Computed values

Nb2C (#164) was studied in HSE06 hybrid DFT, where its cell volume V (Z = 1) equals 41.70 Å³. Within r2SCAN meta-GGA, YTl3F6 (#14) is found to have a unit cell volume of 408.0 Å³, a number of atoms in the cell of 20 and a volume per atom of 20.40 Å³. hcp Pb (P63/mmc) was studied in DFT-LDA, where its unit cell volume equals 57.33 Å³, its number of atoms in the cell equals 2 and its volume per atom equals 28.67 Å³. Rb2Ca2Si3O9 (Pc) was studied in r2SCAN meta-GGA, where its volume of the conventional unit cell equals 517.8 Å³, its number of atoms in the cell equals 32 and its volume per atom equals 16.18 Å³. Within r2SCAN+D3(BJ)-ATM, NbScO4 (#15) is found to have a conventional cell volume of 261.2 Å³ and a number of formula units Z of 4. Zr2W2SeTe7 (#6) was studied in rev-vdW-DF2, where its volume of the conventional unit cell equals 323.2 Å³ and its number of atoms in the cell equals 12. Within PET-OMat-S (machine-learned potential), TlNi5 (#65) is found to have a unit cell volume of 150.8 Å³, a number of atoms in the cell of 12 and a volume per atom of 12.56 Å³. Zn4CdSe5 (#119) was studied in DFT (PBEsol), where its volume of the unit cell equals 469.8 Å³ and its number of formula units Z equals 2. Within r2SCAN meta-GGA, Be2NiW2Si (#63) is found to have a conventional cell volume (24 atoms) of 269.5 Å³. TiRu6Ge6 (P6/mmm) was studied in PET-OMat-S (machine-learned potential), where its unit cell volume equals 201.9 Å³, its number of formula units Z equals 1 and its volume per atom equals 15.53 Å³. V4TiTlS8 (#12) was studied in r2SCAN meta-GGA, where its unit-cell volume (Z = 2) equals 519.4 Å³ and its volume per atom equals 18.55 Å³. Within r2SCAN+D4, Al4BaSe7 (#7) is found to have a volume of the conventional unit cell (24 atoms) of 631.2 Å³.